DFT results

With rigid-ion Morse (force field), we obtain for SnO₂ (tin dioxide) (P6₃/mmc) a cell volume V (Z = 4) of 347.7 Å³ and a volume per atom of 28.98 Å³. With r2SCAN meta-GGA, we obtain for Ir (I4/mmm) a cell volume V (2 atoms) of 29.33 Å³. Calculations on BaTaO3 (Pm-3m) with PBEsol+U yield a cell volume V of 67.44 Å³ and a number of atoms in the cell of 5. With HSE12s, we obtain for Pt₃Ag₂Cu (P3̄m1) a cell volume V (Z = 1) of 91.50 Å³. With DFT (PBEsol), we obtain for KLi2As (Pmmn) a cell volume V of 182.6 Å³ and a number of formula units Z of 2. With DFT (PBEsol), we obtain for TaRuNiAl (F4̄3m) a cell volume V of 221.7 Å³, a number of formula units Z of 4 and a volume per atom of 13.85 Å³. Calculations on CeMoO4Cl (Pc) with SCAN yield a cell volume V of 436.8 Å³ and a number of formula units Z of 4. Calculations on Cs₅F₄I (C2/m) with r2SCAN+D4 yield a cell volume V (20 atoms) of 670.4 Å³. Calculations on Ho(NO₃)₃ (P2₁/c) with r2SCAN+rVV10 yield a cell volume V (Z = 4) of 623.0 Å³. With DFT (PBEsol), we obtain for Sc₄TiC₄ (I4/m) a cell volume V of 239.3 Å³ and a number of atoms in the cell of 18. With DFT (PBEsol), we obtain for TaNb5As3P3 (Cm) a cell volume V of 391.6 Å³, a number of formula units Z of 2 and a volume per atom of 16.32 Å³. With SG4, we obtain for LaAg2Sn2 (I4/mmm) a cell volume V (10 atoms) of 237.5 Å³ and a volume per atom of 23.75 Å³.